When ordered Cs1.5Na0.5ZnF4 (space group P-3m1) is calculated with r²SCAN, the density of states effective mass for electrons is 0.53 m_0, the 300 K effective density of conduction-band states N_C is 9.8e+18 cm⁻³, the energy difference between the first and second conduction bands is 1.62 eV, the hole eff. mass is 17 m_0, the hole DOS effective mass is 26 m_0 and the N_v at room temperature is 3.3e+21 cm⁻³. We ran r2SCAN+U+rVV10 on NaMnPuBr6 (space group P-31c) and found that its density of states effective mass for electrons is 17 m_0, its 300 K effective density of conduction-band states N_C is 1.7e+21 cm⁻³, its gap to the next-higher conduction band in the same spin channel is 0.00 eV, its opposite-spin CB edge relative to the overall CB minimum is 0.01 eV, its hole DOS effective mass is 17 m_0 and its N_v at room temperature is 1.7e+21 cm⁻³. We ran r2SCAN+rVV10 on C28H30O2S2 (space group P-1) and found that its density of states effective mass for electrons is 2.4 m_0, its 300 K effective density of conduction-band states N_C is 9.2e+19 cm⁻³, its energy difference between the first and second conduction bands is 1.20 eV, its hole eff. mass is 2.4 m_0, its hole DOS effective mass is 2.8 m_0 and its N_v at room temperature is 1.1e+20 cm⁻³. When RbLiPuCl6 (space group P-31c) is calculated with r2SCAN+rVV10, the density of states effective mass for electrons is 21 m_0, the 300 K effective density of conduction-band states N_C is 2.4e+21 cm⁻³, the gap to the next-higher conduction band in the same spin channel is 0.00 eV, the opposite-spin CB edge relative to the overall CB minimum is 1.03 eV, the hole eff. mass is 27 m_0 and the hole DOS effective mass is 7.3 m_0. We ran r2SCAN+rVV10 on Cs4AuI2Br (space group P2/m) and found that its density of states effective mass for electrons is 1.7 m_0, its 300 K effective density of conduction-band states N_C is 5.4e+19 cm⁻³, its energy difference between the first and second conduction bands is 0.30 eV, its hole eff. mass is 4.0 m_0, its hole DOS effective mass is 4.3 m_0 and its N_v at room temperature is 2.2e+20 cm⁻³. We ran r2SCAN+rVV10 on InSiAs (space group Imm2) and found that its density of states effective mass for electrons is 0.66 m_0, its 300 K effective density of conduction-band states N_C is 1.3e+19 cm⁻³, its energy difference between the first and second conduction bands is 0.32 eV, its hole eff. mass is 0.24 m_0, its hole DOS effective mass is 0.43 m_0 and its N_v at room temperature is 7.1e+18 cm⁻³. We ran r2SCAN+U+rVV10 on RbLiFeBr4 (space group I-4) and found that its density of states effective mass for electrons is 13 m_0, its 300 K effective density of conduction-band states N_C is 1.1e+21 cm⁻³, its gap to the next-higher conduction band in the same spin channel is 0.23 eV, its opposite-spin CB edge relative to the overall CB minimum is 1.09 eV, its hole eff. mass is 8.4 m_0 and its hole DOS effective mass is 7.6 m_0. We ran r²SCAN on KSeF5 (space group Pnma) and found that its density of states effective mass for electrons is 1.2 m_0, its 300 K effective density of conduction-band states N_C is 3.2e+19 cm⁻³, its energy difference between the first and second conduction bands is 0.61 eV, its hole eff. mass is 15 m_0, its hole DOS effective mass is 20 m_0 and its N_v at room temperature is 2.2e+21 cm⁻³.